First-principles data

With DFT (r2SCAN), we obtain for Sc5HfGa3 in P6_3/mcm an occupation n_4p per Ga atom of 2.8 and a centre of gravity of the occupied Ga 4p states with respect to the Fermi energy of -2.02 eV. Calculations on Zn in C2/m with DFT (r2SCAN) yield an occupation n_3d per Zn atom of 10 and a centre of gravity of the occupied Zn 3d states with respect to the Fermi energy of -8.02 eV.